DFT results

DFT (PBE) gives Nb2CN in P3m1 a unit-cell volume (Z = 1) of 54.76 Å³.

DFT (r2SCAN) gives LaCuGa2 in Cmcm a unit-cell volume (16 atoms) of 313.9 Å³ and a volume per atom of 19.62 Å³.

Tersoff (force field) predicts that ordered Si0.125Ge0.875 in Pmm2 has a unit-cell volume of 356.5 Å³, a number of atoms in the cell of 16 and a volume per atom of 22.28 Å³.

PBEsol+SOC gives Na2Zn2GeSn in P-6m2 a unit-cell volume of 122.5 Å³ and a number of formula units Z of 1.

r²SCAN+U+rVV10 predicts that BaYCo2O5 in P4/mmm has a unit-cell volume (9 atoms) of 112.1 Å³.

DFT (r2SCAN) predicts that La3Co2Zn4 in C2/m has a unit-cell volume of 394.9 Å³ and a number of formula units Z of 2.

BLYP gives AlB2-type MnB2 in P6/mmm a unit-cell volume of 23.97 Å³, a number of formula units Z of 1 and a volume per atom of 7.990 Å³.

DFT (r2SCAN) predicts that LaTe2 in C2/m has a unit-cell volume of 448.8 Å³ and a number of formula units Z of 4.

r²SCAN+D3(BJ) gives C22H24S2 in P-1 a unit-cell volume (48 atoms) of 436.6 Å³.

DFT (PBEsol) gives ordered Sn0.4Si0.6 in Imm2 a unit-cell volume (20 atoms) of 506.0 Å³.

DFT (PBE) predicts that YCr2Ge2 in I4/mmm has a unit-cell volume of 175.6 Å³ and a number of atoms in the cell of 10.

r²SCAN+SOC predicts that Sc2HfTe4 in Cmmm has a unit-cell volume of 393.3 Å³, a number of atoms in the cell of 14 and a volume per atom of 28.09 Å³.

AM05 gives Ba2LaNbO6 in C2/m a unit-cell volume (Z = 2) of 319.7 Å³ and a volume per atom of 15.99 Å³.

MACE-MPA-0 (machine-learned potential) predicts that LaFeO3 in Pm-3m has a unit-cell volume (5 atoms) of 61.73 Å³ and a volume per atom of 12.35 Å³.

MACE-MPA-0 (machine-learned potential) predicts that CaAg3B in P-6m2 has a unit-cell volume of 93.89 Å³ and a number of formula units Z of 1.

PBE+U gives Cu3Mn2VO6 in Cm a unit-cell volume of 580.3 Å³ and a number of formula units Z of 4.